DFT results

Ba2Cu2ZrS5 (No. 12) by r²SCAN + spin-orbit coupling (remark: The undoped crystal's own electrons and holes change the coefficient by 10 μV/K or more up to 10¹⁹ per cm³ at 600 K and up to 10²⁰ at 900 K, and the second set's often at heavier doping and lower temperature too. Those values, of which some even have their sign reversed, hang on the gap, and on giving electrons and holes the same relaxation time. r2SCAN usually makes a gap too narrow. HSE06 gives these bands a gap of 0.95 eV) → conductivity-to-relaxation-time ratio (undoped, most conductive direction, 300 K) 0.0051 ×10¹⁸ per Ω m s, conductivity-to-relaxation-time ratio (undoped, most conductive direction, 600 K) 0.37 ×10¹⁸ per Ω m s, conductivity-to-relaxation-time ratio (undoped, most conductive direction, 900 K) 2.1 ×10¹⁸ per Ω m s, second-largest eigenvalue of the σ/τ tensor at zero doping and 300 K 0.0021 ×10¹⁸ per Ω m s, second-largest eigenvalue of the σ/τ tensor at zero doping and 600 K 0.14 ×10¹⁸ per Ω m s, second-largest eigenvalue of the σ/τ tensor at zero doping and 900 K 0.69 ×10¹⁸ per Ω m s
chalcopyrite CuAlSe2 by r²SCAN + spin-orbit coupling → intrinsic electrical conductivity divided by the relaxation time at 900 K 0.00066 ×10¹⁸ per Ω m s